Crystal	Space group	Functional	Absorptive part ε_2 of the interband dielectric function averaged from 800 to 2500 nm
Ba2LaIn2Sb4	C2/m	r2SCAN+rVV10	8.7
PdIr3Se8	C2/m	r2SCAN+rVV10	31
TiAlGe	Cmcm	DFT-r2SCAN	24
Hf2MnRu	P4/mmm	DFT-r2SCAN	29